| crystal | symmetry | theory | volume of the conventional unit cell (Z = 1) [Å³] |
|---|---|---|---|
| PbBe2S3 | P-3m1, No. 164 | MACE-MPA-0 (machine-learned potential) | 98.39 |